{"compound": "SrAlH5", "space_group": "Pbcm", "method": "r2SCAN", "unit cell volume (Z = 4) [Å³]": 290.4}
{"compound": "In4Te3SeCl4", "space_group": "Pm, no. 6", "method": "r2SCAN+rVV10", "unit cell volume [Å³]": 379.7, "number of atoms in the cell": 12}
{"compound": "GdCo3B2", "space_group": "P6/mmm, no. 191", "method": "r2SCAN", "unit cell volume [Å³]": 64.98, "number of formula units Z": 1, "volume per atom [Å³]": 10.83}
{"compound": "Sc2AlSiGe", "space_group": "Imm2, no. 44", "method": "optPBE-vdW", "unit cell volume (Z = 2) [Å³]": 183.2}
{"compound": "monoclinic TaNi3", "method": "PBEsol", "unit cell volume (16 atoms) [Å³]": 190.2, "volume per atom [Å³]": 11.89}
{"compound": "Pt4Cu3Al", "space_group": "C2/m, no. 12", "method": "PET-OMat-S (machine-learned potential)", "unit cell volume (16 atoms) [Å³]": 222.7, "volume per atom [Å³]": 13.92}
{"compound": "YWN3", "space_group": "C2/c, no. 15", "method": "r2SCAN", "unit cell volume (40 atoms) [Å³]": 607.6}
{"compound": "Zr4W", "space_group": "I4/m", "method": "GAM", "unit cell volume (Z = 2) [Å³]": 217.6}
{"compound": "LaZrBr2", "space_group": "R3m", "method": "LDA", "unit cell volume (hexagonal axes) [Å³]": 334.3, "number of atoms in the cell": 12}
{"compound": "D022 niobium trialuminide", "space_group": "I4/mmm, no. 139", "method": "r2SCAN", "unit cell volume (8 atoms) [Å³]": 126.1}
{"compound": "rock-salt cesium chloride", "method": "r2SCAN", "unit cell volume [Å³]": 344.3, "number of formula units Z": 4, "volume per atom [Å³]": 43.03}
{"compound": "W3Ni", "space_group": "Pm-3m, no. 221", "method": "SCAN", "unit cell volume (4 atoms) [Å³]": 56.75, "volume per atom [Å³]": 14.19}
{"compound": "PbGe4", "space_group": "I-4m2, no. 119", "method": "SevenNet-l3i5 (machine-learned potential)", "unit cell volume (Z = 4) [Å³]": 546.5}
{"compound": "LiMn2Zn2P3", "space_group": "P3m1, no. 156", "method": "r2SCAN+rVV10", "unit cell volume (Z = 1) [Å³]": 140.3, "volume per atom [Å³]": 17.54}
{"compound": "ordered CdGeAs1.5P0.5", "space_group": "C2, no. 5", "method": "r2SCAN+rVV10", "unit cell volume (16 atoms) [Å³]": 387.2, "volume per atom [Å³]": 24.20}
{"compound": "La2Pd2Ge", "space_group": "Immm, no. 71", "method": "OFR2", "unit cell volume (10 atoms) [Å³]": 220.8}
{"compound": "Zr3TlS", "space_group": "Pm-3m, no. 221", "method": "r2SCAN", "unit cell volume (Z = 1) [Å³]": 112.3}
{"compound": "CsZnF3 (cesium zinc trifluoride)", "space_group": "P6_3/mmc, no. 194", "method": "r2SCAN", "unit cell volume [Å³]": 468.3, "number of atoms in the cell": 30}
{"compound": "NbS2ICl", "space_group": "Cm, no. 8", "method": "r2SCAN+rVV10", "unit cell volume [Å³]": 486.0, "number of formula units Z": 4}
{"compound": "TaPtS2Te2", "space_group": "P2/m, no. 10", "method": "r2SCAN+D3(BJ)", "unit cell volume (Z = 1) [Å³]": 144.5, "volume per atom [Å³]": 24.08}
{"compound": "Ag2Au6GeSb", "space_group": "C2, no. 5", "method": "HSE06", "unit cell volume [Å³]": 366.8, "number of atoms in the cell": 20, "volume per atom [Å³]": 18.34}
{"compound": "SnGe2SiO8", "space_group": "Imm2", "method": "PBEsol", "unit cell volume [Å³]": 464.7, "number of formula units Z": 4}
{"compound": "ZrSc3Mo6Cr2", "space_group": "R3m", "method": "PBEsol", "unit cell volume (hexagonal axes) [Å³]": 607.0, "number of formula units Z": 3}
{"compound": "K2HfI6", "space_group": "Fm-3m, no. 225", "method": "r2SCAN+rVV10", "unit cell volume (Z = 4) [Å³]": 1486}